Calculated properties

PtBi$_2$/Si(111) interface by r²SCAN with HSE06 band edges (remark: this method failed its lab check) => Φ$_{Bn}$ 0.74 eV, Φ$_{Bp}$ 0.38 eV
YCuAg (space group Cmcm) by DFT-PBEsol => electronic density of states near the Fermi level (within about 0.2 eV) 0.626 states/eV per atom, arithmetic mean of the Voigt and Reuss shear moduli 34.42 GPa, modulus of elasticity (Hill average) 91.80 GPa, ħω_p (directional average) 4.479 eV, direction-averaged resistivity scaling figure of merit (ρ$_{0λ}$) 13.12 10⁻¹⁶ Ω m², Poisson's ratio ν$_H$ in the Hill approximation 0.333
CaTiGeO$_5$ (space group C2/c), holes by r²SCAN+SOC => thermopower at 600 K for a doping level of 1e+18 cm⁻³ 806 μV/K, thermopower at 600 K for a doping level of 1e+19 cm⁻³ 608 μV/K, thermopower at 600 K for a doping level of 1e+20 cm⁻³ 410 μV/K, thermopower at 600 K for a doping level of 1e+21 cm⁻³ 215 μV/K
Cs$_2$LiTlF$_6$ (space group Fm-3m) by r²SCAN+SOC => spin-orbit-induced spin splitting in the valence band 0.00 meV, valence-band spin-splitting constant 0.00 eV Å, magnitude of the conduction-band spin splitting 0.00 meV, spin-splitting strength α in the conduction band 0.00 eV Å
TiCrSi (space group P-62m) by DFT-r2SCAN => wavelength at the reflectance minimum 580 nm, reflectivity at the bottom of the spectral dip 51 %
SrSn$_4$Se$_2$S$_3$ (space group Immm), using the SrPb$_4$Se$_2$S$_3$ cell parameters by DFT-r2SCAN => min. optical phonon freq. at Γ (imag. as negative) -135.2 cm^-1
TiPd8Sb2 (space group C2/m) by DFT-r2SCAN => bare Drude plasma energy 3.29 eV, smallest eigenvalue of the unscreened plasma frequency tensor 2.58 eV, fraction of incident sunlight absorbed by an opaque specimen 39 %, visible light transmittance of a 10 nm film 17 %, hyperbolic spectral bandwidth Δ(ħω) 0.00 eV, average interband contribution to Im(ε) in the 800–2500 nm range 44
Hf$_6$FeRu$_5$ (space group Immm) by DFT-r2SCAN => formation energy from the elements -0.73 eV/atom